{"compound": "W2TaTi", "space_group": "P4mm, no. 99", "method": "r2SCAN", "lowest optical phonon at the zone centre (negative if imaginary) [cm⁻¹]": 108.2}